| compound | symmetry | functional | result |
|---|---|---|---|
| Mn2O3F | Cmcm, No. 63 | r2SCAN+U | Mn 3d orbital occupancy per atom 4.8; centroid of the occupied Mn 3d PDOS (E_VBM = 0) -3.98 eV; O 2p orbital occupancy per atom 5.0; centroid of the occupied O 2p PDOS (E_VBM = 0) -3.15 eV; F 2p orbital occupancy per atom 5.6; centroid of the occupied F 2p PDOS (E_VBM = 0) -5.28 eV |
| Th4Pt3AuCdBi | Pm, No. 6 | r2SCAN | bulk modulus B 113 GPa |
| Y5Bi4S | I4/m, No. 87 | r2SCAN+rVV10 | 16 component of the elastic stiffness tensor in Voigt notation 18.7 GPa |
| MgAg6Sb | P4/mmm | r2SCAN | ħω_p 6.21 eV; Fermi velocity v_F (rms) 9.35 ×10⁵ m/s; figure of merit ρ_0λ 12.7 ×10⁻¹⁶ Ω m²; minimum plasma frequency 6.15 eV; ω_p,max 6.34 eV; ρ × λ (best axis) 12.6 ×10⁻¹⁶ Ω m² |